Simulation summary

Calculations on PbGe$_{3}$ (P$\bar{4}$m2, No. 115) (+1% biaxial strain in the (110) plane, other dimensions held) with r2SCAN meta-GGA yield a nearest-neighbor distance averaged over all atoms of 2.577 Å, a shortest Ge–neighbor distance in the first coordination shell of 2.532 Å and a longest Ge bond length in the first coordination shell of 2.712 Å.
Calculations on the (100) facet of InAg$_{3}$ (I4/mmm, No. 139) (8.3 Å film) with DFT (PBEsol) yield a nearest-neighbor distance averaged over all atoms of 2.868 Å, a z$_{max}$ − z$_{min}$ of the slab's atomic positions of 6.452 Å and a minimum interatomic distance of 2.836 Å.
With r2SCAN meta-GGA, we obtain for the (110) facet of ZnTiZr$_{4}$ (P4/mmm, No. 123) (4.4 Å film) a nearest-neighbor distance averaged over all atoms of 2.785 Å, a z$_{max}$ − z$_{min}$ of the slab's atomic positions of 2.093 Å and a minimum interatomic distance of 2.784 Å.
With r2SCAN meta-GGA, we obtain for GaAl$_{2}$MoSc$_{2}$ (C2/m, No. 12) (+1.8% shear strain between [010] and [100]) a nearest-neighbor distance averaged over all atoms of 2.787 Å, a shortest Sc–neighbor distance in the first coordination shell of 3.058 Å and a longest Sc bond length in the first coordination shell of 3.391 Å.
With r2SCAN meta-GGA, we obtain for InCuSrS$_{3}$ (Cmcm, No. 63) (-1.5% uniaxial strain along [001], other dimensions held) a nearest-neighbor distance averaged over all atoms of 2.494 Å, a shortest Cu–neighbor distance in the first coordination shell of 2.325 Å and a longest Cu bond length in the first coordination shell of 2.368 Å.
With r2SCAN meta-GGA, we obtain for the (10$\bar{1}$0) facet of InPd$_{2}$La$_{3}$Mg$_{3}$ (P$\bar{6}$2m, No. 189) (6.5 Å film) a nearest-neighbor distance averaged over all atoms of 2.858 Å, a z$_{max}$ − z$_{min}$ of the slab's atomic positions of 5.332 Å and a minimum interatomic distance of 2.725 Å.
Calculations on U3Sb4 (I-43d) (+2.4% biaxial strain in the (111) plane, other dimensions held) with DFT (PBEsol) yield a nearest-neighbor distance averaged over all atoms of 3.096 Å, a shortest U–neighbor distance in the first coordination shell of 3.094 Å and a longest U bond length in the first coordination shell of 3.216 Å.
With r2SCAN meta-GGA, we obtain for Hf$_{4}$AsSnN$_{2}$ (P$\bar{6}$m2, No. 187) (on the lattice of Hf4AuSnN2) a nearest-neighbor distance averaged over all atoms of 2.438 Å and an average As-site bond length (12 nearest neighbors) of 2.996 Å.